Calculated properties

DFT-PBEsol predicts that Cd substituting for Ag in Zr2AgIn (space group P4/mmm) (1 in 8) has a substitutional energy of -0.05 eV. DFT-PBEsol gives a Sn-on-In substitution (Sn_{In}) (site 3 of 5) in trigonal In5Ga3P4As4 (space group P3m1) (on 1 of 15 sublattice sites) (remark: doubtful) a substitutional energy of 0.70 eV. PET-OMat-S (machine-learned potential) predicts that an Au-on-Ir substitution (Au_{Ir}) in D019 MoIr3 (on 1 of 18 sublattice sites) has a substitutional energy of 1.73 eV. DFT-HSE06 predicts that a Hg-on-Al substitution (Hg_{Al}) (site 5 of 5) in monoclinic Ni2Al9 (space group P2_1/c) (on 1 of 36 sublattice sites) has a substitutional energy of 0.74 eV.